First-principles data

| Crystal | Space group | Case | Theory | Remark | Result |
|---|---|---|---|---|---|
| CuVTi | Cmmm | - | DFT-PBEsol | - | Debye temperature from elastic wave velocities 310.9 K |
| VZnSi₂O₆ | C2/c | - | DFT-HSE06 | - | maximum absolute local magnetic moment on V (atomic-sphere integration) 2.27 Bohr magnetons |
| C₂₄H₁₉NO₅S | P1 | - | r²SCAN+rVV10 | - | formation energy from the elements -0.10 eV per atom |
| CsSiB3O7 | Pna21 | - | DFT-r2SCAN | - | largest electro-optic tensor element rij 1.03 pm/V; maximum electro-optic figure of merit n³r 4.05 pm/V; max. EO figure of merit n³r/εr (εr parallel to the field) 0.78 pm/V |
| Ga₇P₂As₄Sb | R3m | - | DFT-HSE06 | - | conduction-band effective mass 0.08 m₀ |
| quartz (silica) | P3₂21 | Sn_Si–Ga_Si center | PBE0 | the host may rearrange around Ga_Si–Sn_Si(+1) | pairing energy (positive if bound) for (Ga_Si-Sn_Si)[+] formed from Ga_Si[+] + Sn_Si[0] 0.18 eV |
| B2 InPd | - | under biaxial strain of +1.2% in the (110) plane | DFT-r2SCAN | - | density of states within about 0.2 eV of the Fermi energy 0.320 states/eV per atom; ⟨vF⟩ 10.91 10⁵ m/s; strain energy 2.117 meV/atom; ⟨σ∥⟩ (tension positive) 1.986 GPa |
| WZn₃N₄ | I4̄2m | - | DFT-r2SCAN | - | mean vibrational wavenumber of the Zn sublattice 175 cm^-1; mean vibrational wavenumber of the W sublattice 198 cm^-1; mean vibrational wavenumber of the N sublattice 555 cm^-1 |
| ZrSc₃N₃ | I4̄3m | - | DFT-r2SCAN | - | CIE L* 65; a* value 7; colour coordinate b* 9; chroma C* 11 |
| Al₅PtNiSr | Imm2 | - | DFT-r2SCAN | - | interband contribution to ε2 at 0.5 eV 42; interband contribution to ε2 at 0.75 eV 38; interband contribution to ε2 at 1 eV 36; interband contribution to ε2 at 1.25 eV 32; interband contribution to ε2 at 1.5 eV 21; interband contribution to ε2 at 2 eV 17 |
| Pt₈Ti₂Si | Immm | - | DFT-r2SCAN | - | interband contribution to ε2 at 3 eV 26; interband contribution to ε2 at 5 eV 8.4 |
| MnZnP₂O₇ | P1̄ | - | r²SCAN+U | - | mean atomic volume 11.6 A^3/atom |
| TiCuKBr₆ | C2 | - | r²SCAN+rVV10 | - | formation energy from the elements -1.23 eV per atom |
| Au₄Ca₄As₃P | Cm | - | DFT-PBEsol | - | modulus of rigidity (Hill average) 34.23 GPa; Hill-averaged Young's modulus 87.70 GPa; maximum zone-centre phonon frequency ω_max of the modelled cell 291.7 cm^-1; mixing energy relative to CaAuAs and CaAuP in the P63mc structure 2.892 meV/atom; Poisson's ratio νH in the Hill approximation 0.281; longitudinal acoustic velocity (polycrystalline average) 3.796 km/s |
| Ba2NBr | R3m | - | DFT-HSE06 | - | calculated smallest valence-to-conduction band separation at the same k-point 2.26 eV; calculated electronic band gap Eg with SOC included 2.24 eV |
| GdCsSe₄ | P4/nbm | - | r²SCAN+rVV10 | - | minimum Se–Se interatomic distance 2.40 Å; nearest-neighbour bond length d(Gd–Se) 3.00 Å; nearest-neighbour bond length d(Cs–Se) 3.68 Å |